Calculated properties

We ran r2SCAN+rVV10 on Sr3Ba2Sb3 (P63/mcm, hexagonal) and found that its net spin moment (with spin-orbit coupling) is 0.87 μB per formula unit.
We ran r2SCAN on IrRuS4 (P21/c, monoclinic) and found that its net spin moment (with spin-orbit coupling) is 0.31 μB per formula unit.
When Pu3PbK3S8 (R-3m, rhombohedral) is calculated with r2SCAN+rVV10, the net spin moment (with spin-orbit coupling) is 4.35 μB per formula unit.
When PtAg5Cl12 (P-1, triclinic) is calculated with r2SCAN+rVV10, the net spin moment (with spin-orbit coupling) is 2.98 μB per formula unit.
We ran r2SCAN on Bi3Rh4La2Sb (P-4m2, tetragonal) and found that its net spin moment (with spin-orbit coupling) is 0.92 μB per formula unit.
When Sc6RhSn2 (P-62m) is calculated with r2SCAN, the net spin moment (with spin-orbit coupling) is 2.78 μB per formula unit.
We ran r2SCAN on CaBi7Ti6O24 (P1) and found that its net spin moment (with spin-orbit coupling) is 1.00 μB per formula unit.
We ran r2SCAN on SnAl5La12 (Immm, orthorhombic) and found that its net spin moment (with spin-orbit coupling) is 0.86 μB per formula unit.